WCoNi6 (No. 69) was studied in r²SCAN, where its crystal density equals 11.1 g/cc.

Ba3ZnIn2 (No. 65) was studied in r²SCAN, where its crystal density equals 5.28 g/cc.

Y3IrSn2 (No. 62) was studied in r²SCAN, where its crystal density equals 7.36 g/cc, its energy relative to competing phases equals 3 meV/atom, its cohesive energy per atom equals 5.22 eV/atom and its density of states at the Fermi level equals 0.42 per eV per atom.

Within r2SCAN+rVV10, amorphous Sn22.7Ga4.1W3.7Zn3.4O66.1 (remark: a learned potential made the glass) is found to have a mass per unit volume of 6.537 g/cc, an elastic modulus of 105.760 GPa, an average coordination number of the cations of 5.583, an average bond length of 2.022 angstrom and a formation energy of -1.814 eV/atom.

Within r²SCAN, a random alloy of Ir0.5Ti0.5O2 (P42/mnm) is found to have a crystal density of 7.96 g/cc.

Within HSE, sodium neodymium tungstate (No. 82) is found to have a crystal density of 6.77 g/cc and an energy relative to competing phases of -18 meV/atom.

VMo7(P2O7)8 (No. 2) was studied in r2SCAN+U, where its crystal density equals 3.41 g/cc and its energy relative to competing phases equals 4 meV/atom.

Within r²SCAN, CuSbSe (No. 60) is found to have a crystal density of 5.90 g/cc, an energy relative to competing phases of 7 meV/atom and a cohesive energy per atom of 3.15 eV/atom.

Within r²SCAN, alpha-Al2O3 (R-3c) is found to have a crystal density of 3.99 g/cc, an energy relative to competing phases of -313 meV/atom and a cohesive energy per atom of 6.45 eV/atom. In experiments on it, the density is 3.99 g/cm³ (hexagonal, 298 K) and the cohesive energy is 6.38 eV per atom (rhombohedral, atomization enthalpy at 298 K, thermochemical cycle).

Within r2SCAN+rVV10, Mn2As2Se5 (P63/mmc) is found to have a crystal density of 5.59 g/cc and a cohesive energy per atom of 3.41 eV/atom.

MnFe3Al (No. 14) was studied in r²SCAN, where its crystal density equals 6.58 g/cc, its energy relative to competing phases equals 66 meV/atom, its cohesive energy per atom equals 4.25 eV/atom and its density of states at the Fermi level equals 0.56 per eV per atom.

Er5Ga3 (P63/mcm) was studied in r²SCAN, where its crystal density equals 8.62 g/cc.

Rh2OS2 (Pbcn) was studied in r2SCAN+rVV10, where its crystal density equals 7.00 g/cc, its energy relative to competing phases equals 24 meV/atom and its cohesive energy per atom equals 4.87 eV/atom.

non-crystalline Sn0.54Ga0.21Al0.13In0.12O1.77 was studied in r2SCAN+rVV10 (remark: a learned potential made the glass), where its mass per unit volume equals 6.028 g/cc, its elastic modulus equals 121.189 GPa, its average coordination number of the cations equals 5.438, its average bond length equals 2.019 angstrom and its formation energy equals -1.962 eV/atom.

Mg2TiN2 (No. 164) was studied in r2SCAN+rVV10, where its crystal density equals 3.45 g/cc, its energy relative to competing phases equals 77 meV/atom, its cohesive energy per atom equals 4.86 eV/atom and its density of states at the Fermi level equals 0.32 per eV per atom.

In4SSe (C2/m) was studied in rVV10, where its crystal density equals 5.502 g/cc, its nearest-neighbor distance averaged over all atoms equals 2.920 angstrom, its unit-cell parameter a equals 13.27 angstrom, its b lattice parameter equals 4.240 angstrom, its cell length c equals 7.341 angstrom and its conventional-cell β equals 123.6 deg.

ThTe2 (P-3m1) was studied in r2SCAN+rVV10, where its crystal density equals 6.74 g/cc, its energy relative to competing phases equals 79 meV/atom and its cohesive energy per atom equals 5.13 eV/atom.

Within r²SCAN, RuRhAl2 (No. 123) is found to have a crystal density of 8.11 g/cc, a cohesive energy per atom of 5.71 eV/atom and a density of states at the Fermi level of 0.361 per eV per atom.

lanthanum dioxycarbonate (No. 15) was studied in r²SCAN, where its crystal density equals 5.34 g/cc, its energy relative to competing phases equals -83 meV/atom and its cohesive energy per atom equals 6.76 eV/atom.

MnNi2Al (No. 123) was studied in GGA-PBEsol, where its crystal density equals 7.081 g/cc, its nearest-neighbor distance averaged over all atoms equals 2.503 angstrom, its unit-cell parameter a equals 3.760 angstrom, its cell length c equals 3.306 angstrom and its mean bond length between the Ni site and its 12 nearest neighbours equals 2.555 angstrom.

Within r²SCAN, MnMoO4 (Cmcm) is found to have a crystal density of 4.30 g/cc and a cohesive energy per atom of 5.50 eV/atom. Experimentally, MnMoO4 (C2/m) has a density of 4.05 g/cm³.

Within r2SCAN+rVV10, Np3Te4 (No. 220) is found to have a crystal density of 9.63 g/cc, a cohesive energy per atom of 4.89 eV/atom and a density of states at the Fermi level of 0.56 per eV per atom.

AuSn2SiAs3 (No. 55) was studied in r2SCAN+rVV10, where its crystal density equals 6.97 g/cc, its energy relative to competing phases equals 30 meV/atom, its cohesive energy per atom equals 3.63 eV/atom and its density of states at the Fermi level equals 0.19 per eV per atom.

Y2SnGe (No. 12) (2/2 superlattice) was studied in r²SCAN, where its crystal density equals 6.097 g/cc, its nearest-neighbor distance averaged over all atoms equals 2.907 angstrom, its unit-cell parameter a equals 11.10 angstrom, its b lattice parameter equals 4.372 angstrom, its cell length c equals 8.288 angstrom and its conventional-cell β equals 90.48 deg.

Cd2GaC (No. 162) was studied in r²SCAN, where its crystal density equals 6.83 g/cc, its energy relative to competing phases equals 73 meV/atom, its cohesive energy per atom equals 3.08 eV/atom and its density of states at the Fermi level equals 0.22 per eV per atom.

Within GGA-PBEsol, Co2Pt3NiCuAu (No. 2) is found to have a crystal density of 15.96 g/cc, a nearest-neighbor distance averaged over all atoms of 2.532 angstrom, a unit-cell parameter a of 4.565 angstrom, a b lattice parameter of 5.376 angstrom, a cell length c of 9.546 angstrom and an average bond length from Cu to its 12 closest atoms of 2.714 angstrom.

Within r²SCAN, Sr2Sc2O5 (No. 12) is found to have a crystal density of 4.32 g/cc, an energy relative to competing phases of 92 meV/atom and a cohesive energy per atom of 6.28 eV/atom.

Hf2Zr3N4 (No. 164) was studied in r²SCAN, where its crystal density equals 9.57 g/cc, its energy relative to competing phases equals 39 meV/atom, its cohesive energy per atom equals 7.17 eV/atom and its density of states at the Fermi level equals 0.45 per eV per atom.

non-crystalline Ti0.73Hf0.27O2 was studied in r2SCAN+rVV10 (remark: a learned potential made the glass), where its volumetric mass density equals 5.50 g/cc.

non-crystalline Ta0.4Al0.31Hf0.29O2.045 was studied in r2SCAN+rVV10 (remark: a learned potential made the glass), where its mass per unit volume equals 7.155 g/cc, its elastic modulus equals 127 GPa, its average coordination number of the cations equals 5.55, its average bond length equals 1.977 angstrom and its formation energy equals -3.27 eV/atom.

Rb2K2ZrPo4 (No. 62) was studied in r²SCAN, where its crystal density equals 4.47 g/cc, its energy relative to competing phases equals -12 meV/atom and its cohesive energy per atom equals 3.01 eV/atom.

InAl3N4 (No. 186) was studied in r²SCAN, where its crystal density equals 4.52 g/cc, its energy relative to competing phases equals 40 meV/atom and its cohesive energy per atom equals 5.25 eV/atom.